| compound | space group | case | theory | magnetization M [μB/atom] |
|---|---|---|---|---|
| NiAu2 | - | (001) film, about 13 Å thick, with Pd for the outermost Au | DFT-PBEsol | 0.20 |
| Ba2 O9 V3 | P2₁, No. 4 | - | r2SCAN+U | 0.00 |